First-principles data

r²SCAN predicts that Ti6Ga2C (titanium gallium carbide) [P4/mmm] has a fractional change in magnetic moment per fractional change in volume of 2.21 and a modulus of hydrostatic compression of 136 GPa. r²SCAN gives Ta6PtSb (tantalum platinum antimonide) [Pm-3] a fractional change in magnetic moment per fractional change in volume of 2.61 and a modulus of hydrostatic compression of 215 GPa.